Simulation summary

compound	space group	case	functional	remark	result
orthorhombic BiCrO$_3$(010)	-	terminated by a half layer of BiO, with O beneath, from the bulk band edges	DFT-HSE06	-	surface ionization potential (IP) 4.99 eV
a-Si$_{0.92}$Zr$_{0.08}$O$_{0.23}$N$_{1.18}$	-	-	r2SCAN+rVV10	a learned potential made the glass	density (d) 3.189 g/cm3; modulus of elasticity in tension 211.683 GPa; avg. CN of cations 4.148; average bond length 1.782 angstrom; energy of formation -1.379 eV atom⁻¹
ZnNbF$_6$	Fm-3m, No. 225	-1% biaxial strain parallel to (001)	vdW-DF-C09	doubtful: the average over energy may be far from the value at the Fermi level itself, and can even change the other way	mean density of states in a window of roughly ±0.2 eV centred on E$_F$ 1.800 states/eV per atom
Gd3Mg3InGa2	P-62m	-	DFT-r2SCAN	-	Drude plasma energy ħΩ_p 1.26 eV; Fermi-surface rms average of v$_F$ 3.55 ×10⁵ m/s; interconnect figure of merit ρλ 114 ×10⁻¹⁶ Ω m²; plasma frequency along the direction where it is lowest 0.91 eV; largest intraband plasma frequency 1.76 eV; product of bulk resistivity and mean free path (ρ$_{0λ}$) along the optimal axis 62.1 ×10⁻¹⁶ Ω m²
ScRuRhSi	F-43m	-	DFT-r2SCAN	-	NN Ru–Si separation 2.63 angstrom; NN Sc–Rh separation 2.63 angstrom; NN Sc–Ru separation 2.63 angstrom
Er$_6$CoBr$_{10}$(010)	P-1, No. 2	Br-terminated, with Br and Er beneath	r2SCAN+rVV10	-	outward relaxation of surface Br atoms relative to the slab center 0.01 angstrom
MgRh$_2$Ni	I-4m2, No. 119	neutral antisite Mg on the Ni sublattice, 32-atom supercell, referenced to the pure elements	MACE-MPA-0 (machine-learned potential)	-	E$_{form}$ -0.33 eV
Ga3AlP4	P-43m	-	DFT-r2SCAN	signs depend on the cell's orientation	optical-phonon contribution to the Pockels tensor element r$_{41}$ 0.51 pm/V
C$_{12}$H$_{10}$Eu$_2$O$_{16}$	P-1, No. 2	-	r2SCAN+rVV10	-	NN H–O separation 0.97 angstrom; NN H–C separation 1.09 angstrom; NN C–O separation 1.24 angstrom; closest C–C contact distance 1.39 angstrom; NN Eu–O separation 2.36 angstrom
Mg$_2$Pt$_2$Al$_3$	C2/m, No. 12	-	DFT-r2SCAN	-	lightness (L*) 80; a* coordinate in CIELAB color space 1; color parameter b* 3; C* value in CIELAB color space 4
Sc$_2$TcNi	P4/mmm, No. 123	-	DFT-r2SCAN	-	theoretical density 6.29 g/cm3; E$_{compound}$ − E$_{competing}$ phases 62 meV per atom; E$_{coh}$ 5.05 eV atom⁻¹; DOS at the Fermi level 0.85 per eV per atom
Li$_2$SnF$_6$	P-31m, No. 162	-	r2SCAN+rVV10	-	net magnetization 0.00 μB/atom